Task: estimate the r2SCAN result for Ba3BiO (space group Pm-3m).
Answer: unit-cell volume 161.6 Å³ and number of formula units Z 1

Q: What does r2SCAN+rVV10 give for Cs7O20Sr4Ta6 (space group I4/mmm)?
A: The unit-cell volume (Z = 2) is 1995 Å³.

Task: estimate the PBEsol result for CdSnSbCl (space group Amm2).
Answer: unit-cell volume 202.6 Å³, number of atoms in the cell 8 and volume per atom 25.32 Å³

Q: What does WC give for Pt7Pd (space group Fm-3m)?
A: The unit-cell volume (32 atoms) is 481.4 Å³.

Task: estimate the r2SCAN+D3(BJ) result for SbGaSSe2 (space group R3m).
Answer: unit-cell volume (hexagonal axes, 15 atoms) 384.7 Å³

Task: estimate the PET-MAD-S 1.6 (machine-learned potential) result for La2Ir2Ga3Sb3 (space group Cm).
Answer: unit-cell volume (Z = 2) 456.4 Å³ and volume per atom 22.82 Å³

Q: What does r2SCAN+U give for FeMg2O6W (space group P1)?
A: The unit-cell volume (10 atoms) is 107.2 Å³.

Q: What does r2SCAN give for BaLa2O4 (space group Cmcm)?
A: The unit-cell volume (28 atoms) is 515.2 Å³.

Task: estimate the r2SCAN+rVV10 result for Br6CaHoK (space group P-31c).
Answer: unit-cell volume (18 atoms) 631.8 Å³ and volume per atom 35.10 Å³

Task: estimate the PBE result for IrOsW (space group Pnma).
Answer: unit-cell volume (12 atoms) 179.2 Å³ and volume per atom 14.93 Å³

Task: estimate the MACE-MPA-0 (machine-learned potential) result for CoFeNi2 (space group I-4m2).
Answer: unit-cell volume (Z = 2) 89.78 Å³ and volume per atom 11.22 Å³

Task: estimate the SevenNet-0 (machine-learned potential) result for Ag6Cu3Pd3Sn4 (space group Cm).
Answer: unit-cell volume (Z = 2) 554.1 Å³

Task: estimate the PET-MAD-S 1.6+D3(BJ) (machine-learned potential) result for BiCl12Cs4Ta (space group R-3m).
Answer: unit-cell volume (hexagonal axes, Z = 3) 1696 Å³

Task: estimate the r2SCAN result for Ga5InP6 (space group R3).
Answer: unit-cell volume (hexagonal axes) 759.6 Å³ and number of atoms in the cell 36

Task: estimate the r2SCAN+rVV10 result for CaSb2Zn2 (space group P-3m1).
Answer: unit-cell volume (5 atoms) 125.5 Å³ and volume per atom 25.09 Å³

Task: estimate the LDA result for GeSi3 (space group P3m1).
Answer: unit-cell volume 80.20 Å³, number of atoms in the cell 4 and volume per atom 20.05 Å³

Q: What does rigid-ion Morse (force field) give for titanium orthosilicate (space group Pmn2_1)?
A: The unit-cell volume is 112.5 Å³ and the number of formula units Z is 2.

Task: estimate the r2SCAN result for Ga2InMg2 (space group P4/mbm).
Answer: unit-cell volume 201.7 Å³ and number of atoms in the cell 10

Q: What does PET-OMat-S (machine-learned potential) give for Ag4Ni5 (space group I4/mmm)?
A: The unit-cell volume is 248.5 Å³ and the number of atoms in the cell is 18.

Q: What does PET-OMat-S (machine-learned potential) give for KLaSTe (space group R3m)?
A: The unit-cell volume (hexagonal axes) is 410.6 Å³, the number of formula units Z is 3 and the volume per atom is 34.22 Å³.

Q: What does rVV10 give for Tl2O2ClI (space group Pmm2)?
A: The unit-cell volume (6 atoms) is 145.6 Å³.

Q: What does r2SCAN give for NaLiMgF4 (space group Imma)?
A: The unit-cell volume (Z = 4) is 328.2 Å³.

Q: What does r2SCAN give for Al2Mo2Nb3V (space group C2)?
A: The unit-cell volume is 256.5 Å³ and the number of atoms in the cell is 16.

Task: estimate the PBEsol result for AlGaLu2O6 (space group C2/m).
Answer: unit-cell volume 215.9 Å³ and number of formula units Z 2